Crystal & Space group & System & Theory & Result \\
\hline
tetragonal MgZn₄STe₄ & I4̄m2, tetragonal & - & B3PW91 & computed Eg 2.60 eV \\
orthorhombic NbFeRuIr & Pmmm, orthorhombic & - & r2SCAN & average net Bader charge per Nb atom 1.40 e; average net Bader charge per Fe atom 0.41 e; average net Bader charge per Ru atom -0.59 e; average net Bader charge per Ir atom -1.22 e \\
cubic Cs₂LiFe(CN)₆ & Fm3̄m, cubic & - & HSE06 & computed Eg 2.84 eV \\
Ba2CaAl2P4 & C2/m & V on Al's site, in the growth that favours it most & r²SCAN+rVV10 with HSE06 band edges & defect formation energy ΔHD,q (q = +2, EF = EV) 0.40 eV; defect formation energy ΔHD,q (q = +1, EF = EV) 0.40 eV; defect formation energy ΔHD,q (q = 0, EF = EV) 0.76 eV; defect formation energy ΔHD,q (q = -1, EF = EV) 1.85 eV; defect formation energy ΔHD,q (q = -2, EF = EV) 3.45 eV \\